First-principles data

vdW-DF-cx gives δ-NbNi3 a cell volume (8 atoms) of 95.84 Å³.
DFT (r2SCAN) predicts that YHSe (P-6m2, no. 187) has a cell volume V (3 atoms) of 50.04 Å³.
DFT (r2SCAN) predicts that NaHf2Al3C3Sb2 (P63/mmc) has a cell volume of 352.0 Å³ and a number of formula units Z of 2.
DFT (r2SCAN) predicts that Sr2CaWO6 (P21/c) has a volume of the conventional unit cell (20 atoms) of 277.2 Å³.